Ta$_2$SiGe (P2/m)
functional: HSE
volume of the unit cell (4 atoms): 64.53 Å³
volume per atom: 16.13 Å³

SnPbGe$_2$ (P$\bar{4}$m2)
functional: GGA-PBEsol
unit cell volume: 120.1 Å³
number of atoms in the cell: 4

P-phase NaNbO$_3$ (Pbcm)
functional: HSE
conventional cell volume: 474.4 Å³
number of atoms in the cell: 40

ZnAlSbTe (Pmn21)
functional: r2SCAN+rVV10
volume of the unit cell: 229.3 Å³
number of formula units Z: 2
volume per atom: 28.66 Å³

ZnSe
functional: PBE+D3
unit cell volume: 180.9 Å³
number of atoms in the cell: 8

Y2ZrO5 (Cmc21)
functional: r²SCAN
unit cell volume (Z = 4): 500.8 Å³

Sc6Si (R-3)
functional: r²SCAN
unit cell volume (hexagonal axes): 512.8 Å³
number of formula units Z: 3

MgCO$_3$ (Pnma)
functional: GGA-PBE
cell volume V (Z = 4): 198.6 Å³
volume per atom: 9.930 Å³